First-principles data

Co2Ir (Cm), (100) surface, ending in Co over Ir and, on the other side, ending in Ir over Co
functional: r2SCAN meta-GGA
mean surface energy: 2.61 J/m²
mean tensile surface stress averaged over directions: 2.7 N/m

Mo4Co2C (Fd-3m), (100) face, Mo2C2 termination above 2 Co and, on the other side, 2 Co termination above Mo
functional: r2SCAN meta-GGA
mean surface energy: 3.18 J/m²
mean tensile surface stress averaged over directions: 2.3 N/m